First-principles data

Ti2YN3 (P-3m1, #164)
functional: r2SCAN
unit-cell volume (6 atoms): 65.57 Å³
volume per atom: 10.93 Å³

zinc-blende Si0.5Ge0.5
functional: PET-OMat-S (machine-learned potential)
volume of the unit cell (8 atoms): 175.6 Å³

IrGe (Pnma, #62)
functional: PBE
unit-cell volume: 128.2 Å³
number of atoms in the cell: 8

Sm3La (P63/mmc, #194)
functional: r2SCAN
volume of the unit cell: 287.2 Å³
number of atoms in the cell: 8
volume per atom: 35.90 Å³

Co2ZrLaSi2 (P-3m1, #164)
functional: MACE-MPA-0 (machine-learned potential)
unit cell volume (6 atoms): 108.0 Å³
volume per atom: 18.00 Å³

Ba2CoSe2O6Cl2 (Pnnm, #58)
functional: r2SCAN+U
unit cell volume: 464.4 Å³
number of formula units Z: 2

D022 tantalum trialuminide
functional: r2SCANh
cell volume V: 124.6 Å³
number of formula units Z: 2

B2 NiMn (Pm-3m)
functional: PBEsol
cell volume V: 23.65 Å³
number of formula units Z: 1

ordered CuGa0.5Al0.5S2 (P1, #1)
functional: HSE06
cell volume V: 302.2 Å³
number of atoms in the cell: 16

Zn2SrP2 (I4/mmm, #139)
functional: HSE06
volume of the conventional unit cell (Z = 2): 202.3 Å³

ReSTe (F-43m, #216)
functional: r2SCAN
volume of the conventional unit cell: 1043 Å³
number of formula units Z: 16

V2O3H(OH)2 (C2/m)
functional: r2SCAN+rVV10
unit cell volume (20 atoms): 166.0 Å³